DFT results

MACE-MPA-0 (machine-learned potential) run on SRO (No. 74) finished: cell volume = 251.1 Å³, number of atoms in the cell = 20